Computed values

Q: What does r²SCAN give for Ti₄Mn₃Rh in Pmmm?
A: The ε′(633 nm) is 2.6 and the imaginary dielectric function ε2(633 nm) is 22.